Computed values

the strontium vanadium molybdenum oxide Sr₂VMoO₆ in P4/mmm, tetragonal was studied in DFT-r2SCAN, where its energy width ΔE of the transparent range above the lowest plasmon resonance equals 1.21 eV, its width of the photon-energy range with indefinite permittivity equals 0.72 eV, its chroma C* equals 51, its lightness index L* equals 55, its a* (CIE 1976 L*a*b*) equals 24 and its b* equals 44.